First-principles data

Crystal; Space group; Method; Result
perovskite CaS3Zr; -; DFT-r2SCAN; unit-cell volume (Z = 4) 445.2 Å³
VMoNi8; Pmmm; SevenNet-l3i5 (machine-learned potential); volume of the unit cell (Z = 1) 113.5 Å³
BiSSb3Te5; Cm; PET-OMAD-S+D3(BJ) (machine-learned potential); "volume of the unit cell 573.4 Å³; number of formula units Z 2"
Cl4CsP; C2/m; r2SCAN+rVV10; "unit cell volume 795.8 Å³; number of formula units Z 4"
HP-clinoenstatite MgO3Si; -; DFT-PBEsol; "unit cell volume (40 atoms) 404.9 Å³; volume per atom 10.12 Å³"
BrCuO; Pna2_1; r2SCAN+D3(BJ); cell volume V (Z = 16) 944.7 Å³
Ag2GeSSe2; Cmc2_1; HSE06+D3; "conventional cell volume 561.4 Å³; number of atoms in the cell 24"
Hf2PdW; Cmmm; DFT-r2SCAN; cell volume (Z = 2) 145.2 Å³